[MACE-MPA-0 (machine-learned potential)] hafnium diphosphide (#191): cell volume = 49.97 Å³, number of atoms in the cell = 3
[LAK] TaVCN (R3m): cell volume (hexagonal axes) = 123.1 Å³, number of formula units Z = 3